With PBEsol, we obtain for ordered AlP0.5Sb0.5 in R3m (-1.5% equibiaxial strain in (10-10)) a lowest q = 0 optical phonon frequency ν_opt (minus sign if imaginary) of 62.98 cm-1, a lattice thermal conductivity (κxx + κyy + κzz)/3 at 300 K of 28.46 W/(m·K), a phonon thermal conductivity κph in the plane normal to c at 300 K of 31.08 W/(m·K), a κL,c(300 K) of 23.20 W/(m·K) and an orientation-averaged phonon thermal conductivity at 300 K for isotopically pure material of 28.90 W/(m·K).

With r2SCAN, we obtain for CuInS2 in R3m a lowest q = 0 optical phonon frequency ν_opt (minus sign if imaginary) of 44.55 cm-1.